We ran r2SCAN on WNa$_{3}$O$_{4}$ (space group I-42m) and found that its unit cell volume (16 atoms) is 238.6 Å³ and its volume per atom is 14.91 Å³.

When LiNbO3-type magnesium metatitanate (space group R3c) is calculated with PET-OMat-S (machine-learned potential), the unit cell volume (hexagonal axes) is 315.7 Å³ and the number of atoms in the cell is 30.

We ran r2SCAN on Ag2ZnGeSe4 (space group I-4) and found that its cell volume is 397.1 Å³ and its number of formula units Z is 2.

We ran HSE06 on silver indium telluride (AgInTe$_{2}$) (space group I-42d) and found that its cell volume V is 547.4 Å³, its number of formula units Z is 4 and its volume per atom is 34.21 Å³.

We ran PBE on AgCsTe (space group P6$_{3}$/mmc) and found that its unit cell volume is 233.3 Å³ and its number of formula units Z is 2.

We ran BLYP on Al$_{2}$NP (space group P3m1) and found that its volume of the unit cell (Z = 1) is 64.21 Å³ and its volume per atom is 16.05 Å³.

We ran SevenNet-0 (machine-learned potential) on Ga$_{3}$YTe$_{4}$ (space group I422) and found that its cell volume is 449.5 Å³ and its number of formula units Z is 2.

We ran r2SCAN on La$_{2}$O$_{6}$C$_{4}$ (space group C2/m) and found that its unit-cell volume is 322.8 Å³, its number of atoms in the cell is 24 and its volume per atom is 13.45 Å³.

When Bi$_{2}$Sb$_{2}$STe$_{5}$ (space group Cm) is calculated with SevenNet-l3i5+D3(BJ) (machine-learned potential), the unit cell volume (20 atoms) is 620.4 Å³.

We ran r2SCAN on Cu$_{3}$AgY$_{2}$ (space group P4mm) and found that its unit cell volume (6 atoms) is 110.5 Å³.

We ran r2SCAN on Zn$_{4}$RhIrSi$_{2}$ (space group P-6m2) and found that its cell volume V is 116.4 Å³ and its number of atoms in the cell is 8.

When InCd$_{2}$Rh$_{3}$ (space group P4/mmm) is calculated with PBEsol, the unit-cell volume is 95.96 Å³, the number of formula units Z is 1 and the volume per atom is 15.99 Å³.

When CaLaAlO4 (space group I4mm) is calculated with r2SCAN, the volume of the conventional unit cell (14 atoms) is 169.1 Å³.

We ran r2SCAN on YSi$_{2}$N$_{3}$ (space group Pnma) and found that its unit cell volume (Z = 8) is 610.1 Å³.

When InGaAsSb (space group Cm) is calculated with PET-MAD-S 1.6 (machine-learned potential), the volume of the conventional unit cell is 459.4 Å³, the number of formula units Z is 4 and the volume per atom is 28.71 Å³.

We ran r²SCAN-L on HgCdS$_{2}$ (space group P-4m2) and found that its unit cell volume is 209.3 Å³, its number of formula units Z is 2 and its volume per atom is 26.16 Å³.

When Ta$_{2}$Ba$_{3}$Se$_{9}$ (space group P2$_{1}$/c) is calculated with vdW-DF3-opt2, the unit cell volume is 1569 Å³ and the number of formula units Z is 4.

We ran SevenNet-l3i5 (machine-learned potential) on praseodymium sesquioxide (Pr$_{2}$O$_{3}$) (space group P-3m1) and found that its unit-cell volume is 80.80 Å³ and its number of formula units Z is 1.

We ran PBEsol on Cu$_{3}$Pt (space group P4/nmm) and found that its unit cell volume (Z = 2) is 98.75 Å³.

We ran SevenNet-l3i5 (machine-learned potential) on AlLa$_{3}$ (space group Pm-3m) and found that its volume of the conventional unit cell (Z = 1) is 123.2 Å³.

When In$_{5}$PSb$_{4}$ (space group R3m) is calculated with PBE, the unit-cell volume (hexagonal axes) is 1033 Å³ and the number of formula units Z is 3.

When Pd$_{7}$IrSb$_{8}$ (space group P-3m1) is calculated with r2SCAN, the unit cell volume is 327.7 Å³, the number of formula units Z is 1 and the volume per atom is 20.48 Å³.

We ran r²SCAN+U on post-spinel trimanganese tetroxide and found that its unit-cell volume is 285.6 Å³, its number of atoms in the cell is 28 and its volume per atom is 10.20 Å³.

We ran LDA on BaSbO$_{3}$ (space group R-3) and found that its volume of the unit cell (hexagonal axes, 30 atoms) is 441.7 Å³ and its volume per atom is 14.72 Å³.

We ran r2SCAN on NaPdH2 (space group R-3m) and found that its volume of the unit cell (hexagonal axes, Z = 3) is 122.5 Å³ and its volume per atom is 10.21 Å³.

We ran rVV10 on Sb$_{4}$AsPS$_{4}$ (space group Cm) and found that its volume of the conventional unit cell (20 atoms) is 503.4 Å³.

We ran r2SCAN on NbLi$_{2}$N$_{2}$F (space group P-3m1) and found that its unit cell volume is 59.22 Å³ and its number of formula units Z is 1.

We ran r2SCAN on HfHgO$_{3}$ (space group R-3c) and found that its conventional cell volume (hexagonal axes, Z = 6) is 391.3 Å³.

We ran PBEsol on NbTaNa$_{2}$O$_{6}$ (space group R-3) and found that its unit cell volume (hexagonal axes) is 355.8 Å³ and its number of formula units Z is 3.

We ran PBE+U on Fe3NiP4O16 (space group Pm) and found that its unit cell volume is 284.2 Å³ and its number of formula units Z is 1.

We ran PBE+D3(BJ) on GaIn$_{2}$Te$_{4}$ (space group P3m1) and found that its unit cell volume is 231.3 Å³ and its number of atoms in the cell is 7.

We ran r2SCAN on magnesium tetrahydroborate (Mg(BH$_{4}$)$_{2}$) (space group P4$_{2}$nm) and found that its cell volume (22 atoms) is 188.1 Å³.